DFT results

Li2InGaTe4 in I-4 by DFT-PBEsol => aggregate compressional wave velocity V_P 2.996 km/s, speed of sound (shear waves, polycrystal) 1.539 km/s, Debye temperature from elastic wave velocities 163.5 K
Sb2Se2Te in R3m, sheet, 1 layer by PET-MAD-S 1.6+D3(BJ) (machine-learned potential) => cleaving energy 0.4 J/m²
NbW3S8 in Cm, No. 8, 2D sheet, 1L nanosheet by PBE+D3(BJ) => cleaving energy 0.6 J/m²
antifluorite Na2S in Fm-3m, at 4 GPa by DFT-PBE => calculated direct gap E_g,dir 2.773 eV